First-principles data

At the DFT (r2SCAN) level, TbLuCF₂ in P3m1 shows a unit cell volume (Z = 1) of 71.65 Å³.